| Formula | Space group | Functional | Remark | Total magnetic moment per atom [Bohr magnetons per atom] |
|---|---|---|---|---|
| cubic PtGe2 | Fm-3m | r²SCAN | - | 0.00 |
| tetragonal CoAg | P4/nmm | r²SCAN | doubtful: it relaxed to a cell whose proportions differ from the given one's by over 8% | 0.94 |
| hexagonal WAlCN | P6_3mc | r²SCAN | - | 0.00 |
| tetragonal Pu2Pt2Ga | P4/mbm | PBEsol+SOC | not the ground state | 1.82 |
| SrLaNiO4 | I4mm | r2SCAN+U | - | 0.14 |
| triclinic RbTlCuBr4 | P-1 | r2SCAN+rVV10 | - | 0.00 |
| tetragonal ZrCo2P2 | I4/mmm | r²SCAN | - | 0.25 |
| triclinic Cu3V2O8 | P-1 | HISS | - | 0.23 |
| tetragonal Hf2MnCo | P4/mmm | r²SCAN | - | 0.07 |
| orthorhombic Cd2BeTe3 | Cmc2_1 | r2SCAN+rVV10 | - | 0.00 |
| TlRhO3 | Pnma | r²SCAN | - | 0.00 |
| tetragonal GdOsRhSi2 | I-4m2 | r²SCAN | - | 0.00 |
| monoclinic HfVSeTe3 | Pm | rVV10 | - | 0.22 |
| MnZn7 | Fm-3m | r²SCAN | - | 0.00 |
| monoclinic Mn(VO)2(PO4)2 | P2_1/c | r2SCAN+U | - | 0.00 |
| Ba2CaRuSb3 | P3m1 | r²SCAN | - | 0.01 |
| tetragonal Nb5Co3 | P4/mmm | r²SCAN | the magnetic order is undecided | 0.68 |
| tetragonal Ti2VIr | P4/mmm | r²SCAN | - | 0.00 |
| tetragonal CrB | I41/amd | GGA-PBEsol | - | 0.00 |
| MgYCo4 | F-43m | WC | - | 0.75 |
| rock-salt YbAs | - | revTPSS | - | 0.00 |
| monoclinic Cu(BF4)2 | C2/m | r2SCAN+rVV10 | - | 0.00 |
| trigonal FeIr3Al2 | P-3m1 | HISS | - | 0.76 |
| monoclinic Zn4Fe19O32 | Cm | r2SCAN+U | - | 1.16 |